Calculated properties

cubic TiW (Fd-3m); r2SCAN; average vacancy-set energy 2.37 eV
hexagonal Al3IrTa2 (P6_3/mmc); r2SCAN; average vacancy-set energy 2.61 eV
monoclinic Co4Mo3NbSi4 (C2); r2SCAN; average vacancy-set energy 1.95 eV
Sr2Cu5Al5 (Amm2); r2SCAN; average vacancy-set energy 1.05 eV
tetragonal ErPd5Si (P4/mmm); r2SCAN; average vacancy-set energy 1.69 eV
orthorhombic AlIn2Pd5 (Pbam); r2SCAN; average vacancy-set energy 0.98 eV
ZrFe3Ge2 (Pnma); r2SCAN; average vacancy-set energy 1.02 eV